First-principles data

formula & symmetry & case & functional & remark & result \\
\hline
B2 LaMg & Pm-3m & - & DFT (r2SCAN) & - & bulk modulus 35 GPa \\
L12 FePt$_3$ & Pm$\bar{3}$m, no. 221 & at a temperature of 300 K & DFT (r2SCAN) & - & cubic anharmonic force as a percentage of the harmonic force at classical thermal displacements 16; four-phonon share of heat-carrying phonon scattering in per cent 6; percent of lattice heat conduction due to interband phonon tunneling 3 \\
monoclinic Ba$_3$In$_2$Rh & C2/c, no. 15 & - & DFT (r2SCAN) & - & volume 38.2 A^3/atom \\
Au2Ag3 & Immm & - & EAM (force field) & - & minimum optical phonon frequency ω$_{min}$ at the Γ point (imaginary modes negative) 47.64 cm-1 \\
cubic Cs$_4$O$_{12}$PaU$_3$ & Im$\bar{3}$m, no. 229 & - & r²SCAN+U & - & convex hull distance ΔE$_{hull}$ 1 meV atom⁻¹; ρ$_{calc}$ 8.13 g/cc \\
K2FeF5 & C2/m & - & r²SCAN+U & - & maximum phonon wavenumber 567 cm-1; highest zone-center longitudinal optical phonon frequency 567 cm-1; average phonon frequency 232 cm-1; first-moment Debye temperature 445 K; widest phononic band gap 65 cm-1; vibrational zero-point energy 43.1 meV atom⁻¹ \\
strontium cobalt tungstate (001) surface & P$\bar{1}$ & outermost layer a half layer of Co, subsurface O, from the bulk band edges & r²SCAN+U & - & E$_{vac}$ − E$_{CBM}$ 1.90 eV \\
cubic GaIn$_3$ & Fm$\bar{3}$m, no. 225 & - & DFT (r2SCAN) & - & reflectance (λ = 450 nm) 93 %; reflectance (λ = 550 nm) 93 %; reflectance (λ = 633 nm) 93 %; reflectance (λ = 650 nm) 93 % \\
LiZn2ScSe4 & I-42m & - & hybrid DFT (HSE06) & - & calculated minimum vertical band gap 3.240 eV \\
monoclinic LaO$_6$Ra$_2$Ta & C2/m, no. 12 & - & hybrid DFT (HSE06) & - & calculated minimum vertical gap between the valence and conduction bands 5.04 eV; calculated E$_g$^SOC 4.98 eV; calculated minimum direct band gap with spin-orbit coupling 5.04 eV \\
rhombohedral F$_{12}$Fr$_2$Ga$_3$K & R$\bar{3}$m, no. 166 & - & DFT (r2SCAN) & has imaginary modes; without LO-TO splitting & maximum zone-center phonon frequency (no LO-TO splitting) 595 cm-1 \\
tetragonal Ge$_3$LaRu & I4mm, no. 107 & As at the Ge position (5-fold site), sublattice concentration 1/15 & HLE17 & - & density of states within about 0.4 eV of the Fermi energy 0.620 states/eV per atom \\
Li2RaGeSe4 & I-42m & -0.8% uniaxial strain along [100] & hybrid DFT (HSE06) & - & calculated band-gap energy 2.46 eV \\
orthorhombic B$_2$CoNi & Amm2, no. 38 & - & MACE-MPA-0 (machine-learned potential) & - & shear modulus (VRH average) 113.0 GPa; polycrystalline Young's modulus (Hill) 295.1 GPa; isotropic Poisson ratio (VRH) 0.306; longitudinal wave speed c$_L$ in a polycrystal 7.424 km/s; polycrystalline transverse sound velocity 3.925 km/s; Debye temperature from elastic constants 656.4 K \\
orthorhombic BaSn$_3$Te$_4$ & Cmmm, no. 65 & holes & HSE06+SOC & - & maximum PF/τ at room temperature with a Seebeck coefficient of at least 100 μV/K in magnitude 18 ×10¹⁰ W/(m K² s) \\
La5Sn2Bi & I4/mcm & - & DFT (r2SCAN) & - & bulk modulus 43 GPa \\